crystal; space group; theory; remark; result
monoclinic Ga4Mg2Ca3; #12; DFT-r2SCAN; -; "elastic modulus c11 58.2 GPa; elastic modulus c12 33.6 GPa; elastic modulus c13 24.1 GPa; elastic modulus c22 98.6 GPa; elastic modulus c23 25.5 GPa; elastic modulus c33 77.1 GPa"
monoclinic VPO4Cl; #15; r²SCAN+U; -; "vanadium 3d occupation number per atom 3.0; occupied V 3d band center relative to the valence band maximum -3.18 eV; phosphorus 3p occupation number per atom 1.0; occupied P 3p band center relative to the valence band maximum -5.94 eV; oxygen 2p occupation number per atom 5.0; occupied O 2p band center relative to the valence band maximum -3.72 eV"
monoclinic PtTa5; #12; DFT-HSE06; -; compression modulus 229 GPa
film of hexagonal Ti2InN (0001) on cubic Rb2O (111); -; r²SCAN+rVV10 with HSE06 band edges; this method failed a lab check: a barrier's change between two metals on one substrate; "electron Schottky barrier 2.01 eV; hole Schottky barrier 0.736 eV"